Simulation summary

LaRh5 in P6/mmm, no spin by r²SCAN => mean atomic volume 17.3 Å³/atom
NaAg$_{2}$AlF$_{8}$ in C2/m, monoclinic by r²SCAN => largest spin magnetic moment in an atom-centered sphere 0.56 μ_B
MgYPt$_{2}$Si$_{2}$ in P$\bar{3}$m1, trigonal by PBEsol => bulk modulus B 134 GPa
Pt$_{5}$Au in P4/mmm, tetragonal, gallium dopant on a platinum site ($\mathrm{Ga_{Pt}}$) (site 3 of 3), on 1 of 20 sublattice sites by PBEsol => substitution energy E$_{sub}$ -1.78 eV
Mn$_{2}$Rh$_{2}$S$_{5}$ in Cmcm, orthorhombic by r2SCAN+rVV10 => density ρ 5.33 g/cm³, energy relative to the most stable decomposition products 129 meV/atom, cohesion energy 4.49 eV/atom
SrCuSn$_{2}$ in Cmcm, orthorhombic by r²SCAN => main component V$_{zz}$ of the EFG tensor at Sr -1.88 ×10²¹ V/m², EFG asymmetry parameter η at the Sr site 0.79, magnitude of the Sr quadrupole coupling constant 13.8 MHz, maximum strontium nuclear quadrupole resonance (NQR) frequency 2.19 MHz, main component V$_{zz}$ of the EFG tensor at Cu -1.40 ×10²¹ V/m², EFG asymmetry parameter η at the Cu site 0.02
CsLiTl$_{2}$Cl$_{8}$ in R32, rhombohedral by r2SCAN+rVV10 => E(VB) − E(VB−1) 0.00 eV
SrCu$_{5}$P$_{3}$ in Cmcm, orthorhombic by r²SCAN => absorptive part of the interband relative permittivity at 3 eV 13, absorptive part of the interband relative permittivity at 5 eV 8.4
YNiRu$_{2}$Ga$_{4}$ in R$\bar{3}$m, rhombohedral by r²SCAN => DOS at the Fermi level 0.54 per eV per atom
NaLiNb$_{2}$Se$_{4}$ in P$\bar{3}$m1, trigonal by r²SCAN => nearest-neighbour Nb–Se distance 2.63 Å, nearest-neighbour Li–Se distance 2.68 Å, nearest-neighbour Na–Se distance 2.92 Å
CdGeO3 in C2/c by r²SCAN => rigidity modulus 40 GPa, E 108 GPa
RuCuNiAl3 in P3m1 by PET-OMat-S (machine-learned potential) => bulk modulus B 155 GPa